DFT results

Rb3BAs2 (space group C2/c); G₀W₀@r2SCAN, before the exciton; calculated E_g (G0W0, no excitonic correction) 2.66 eV
amorphous Ti51Pb40Nb9 oxide; r2SCAN+rVV10 (remark: a learned potential made the glass); density d 6.08 g/cm^3
MgSbSe2I (space group C2/m), +0.8% uniaxial strain along [100]; r²SCAN; lowest zone-center optical phonon frequency (negative if imaginary) 38.30 cm⁻¹; direction-averaged optical dielectric constant 7.687; isotropically averaged refractive index n(λ → ∞) 2.772
V5C2 (space group P-1, no. 2); PBEsol; logarithmic average phonon frequency ω_log 25.8 meV; clean-limit London penetration depth 106 nm; clean-limit coherence length 808 nm; twice the first moment of the Eliashberg function α²F(ω) 419 meV²
cubic CsVF3; GAM (remark: doubtful); effective mass of electrons 2.93 m_0
cubic double perovskite strontium aluminum niobate, +3.6% uniaxial strain along [111]; HSE06+BSE; binding energy of the lowest zero-momentum exciton 0.708 eV; RI at 589 nm (incl. excitons) 2.191
Y7Au2Te2 (space group Imm2, no. 44); r²SCAN; d(log moment)/d(log volume) 1.10; bulk modulus B 64.6 GPa
MoRh2Cu (space group I4/mmm); r²SCAN; 450 nm reflectance 64 %; 550 nm reflectance 60 %; 633 nm reflectance 60 %; 650 nm reflectance 60 %
LaCu7O12 (space group Im-3, no. 204), neutral O self-interstitial (O(i)), 40-atom cell, from the pure elements; SOGGA11 (remark: doubtful: it includes the strain energy of another functional's geometry); E_form 3.39 eV
Rh4Bi4SeS3 (space group R3, no. 146); PBEsol; longitudinal wave speed c_L in a polycrystal 4.578 km/s; transverse elastic wave velocity in the polycrystal 2.510 km/s; θ_D^el 309.6 K
Hg3OsF6 (space group C2/m, no. 12); r2SCAN+rVV10; Hg-5d N(E_F) per eV per Hg atom 0.012; Os-5d N(E_F) per eV per Os atom 0.073; F-2p N(E_F) per eV per F atom 0.007
W2SeS3 (space group Pm), at 600 K; r2SCAN+rVV10; median group velocity v_g of the heat carriers in the most thermally resistive direction 1.2 km/s; median τ of heat-carrying phonons along the direction of lowest κ 58 ps
32.5La2O3-30.5TiO2-21.2ZrO2-15.9HfO2 glass (mol%); r2SCAN+rVV10 (remark: a learned potential made the glass; this method failed its lab check; its conductivities tend to be low); thermal conductivity (Allen-Feldman, 100 K) 0.413 W m⁻¹ K⁻¹; thermal conductivity (Allen-Feldman, 150 K) 0.563 W m⁻¹ K⁻¹; thermal conductivity (Allen-Feldman, 200 K) 0.671 W m⁻¹ K⁻¹; thermal conductivity (Allen-Feldman, 250 K) 0.747 W m⁻¹ K⁻¹; thermal conductivity (Allen-Feldman, 400 K) 0.864 W m⁻¹ K⁻¹; thermal conductivity (Allen-Feldman, 500 K) 0.900 W m⁻¹ K⁻¹
Sr2Ag3Zn2 (space group C2/m); r²SCAN; volume-normalized absorption cross section of a small nanosphere in water (400–700 nm) 28 μm²/μm³; volume-normalized absorption cross section of a small nanosphere in water (700–1350 nm) 5.0 μm²/μm³
Rh2MoIn (space group P4/mmm, no. 123); r²SCAN; ε″ (interband, 3 eV) 20; ε″ (interband, 5 eV) 9.5
K3Sr2TaO6 (space group C2/m); r²SCAN; average volume of potassium atoms by Bader partitioning 19.1 Å3; average volume of strontium atoms by Bader partitioning 16.9 Å3; average volume of tantalum atoms by Bader partitioning 9.4 Å3; average volume of oxygen atoms by Bader partitioning 16.0 Å3
RbCuMnS3 (space group P21/m); r²SCAN; magnitude of C_Q(Cu) 10.3 MHz; highest Cu NQR frequency 5.36 MHz; electric field gradient V_zz at Mn -1.38 ×10²¹ V/m²; quadrupole asymmetry parameter for manganese 0.77; magnitude of C_Q(Mn) 11.0 MHz; highest Mn NQR frequency 3.03 MHz
LaYRh2Ga2 (space group P-3m1, no. 164); r²SCAN; ρλ along the worst axis 23.5 ×10⁻¹⁶ Ω m²
BaCoN3 (space group Cmcm, no. 63); HSE06; calculated bandgap energy 0.00 eV
ZrGeAs (space group P4/nmm, no. 129); r²SCAN; average volume of zirconium atoms by Bader partitioning 13.9 Å3; average volume of germanium atoms by Bader partitioning 19.4 Å3; average volume of arsenic atoms by Bader partitioning 23.5 Å3
Fe2Pd6Al (space group Fmmm, no. 69); r²SCAN; plasma energy ħω_p 5.24 eV; rms electron group velocity at E_F 5.70 ×10⁵ m/s; ρ·λ 13.1 ×10⁻¹⁶ Ω m²; smallest principal plasma frequency 5.01 eV; ω_p,max 5.49 eV; ρλ product along the best axis 11.7 ×10⁻¹⁶ Ω m²
ZnMnScS4 (space group Imma); r²SCAN (remark: elastically unstable); ρ_calc 3.56 g/cm^3
film of cubic FeNi3(110) on cubic CaO(100), fit 2; r2SCAN+rVV10 with HSE06 band edges (remark: this method failed a lab check: a barrier's change between two metals on one substrate); electron barrier height 1.76 eV; hole barrier height 3.55 eV
trimanganese tetroxide (Mn3O4) (space group I41/amd, no. 141); r2SCAN+U; maximal altermagnetic spin-splitting energy 0.19 eV; average altermagnetic (AM) splitting of opposite-spin bands 0.038 eV